Computed values

Calculations on hexagonal CsTaCl3 (P6_3/mmc, No. 194) with DFT (LDA) (remark: doubtful: the k-mesh, or the interpolation on it, may be too coarse) yield a density of states within about 0.2 eV of the Fermi level of 0.062 states/eV per atom.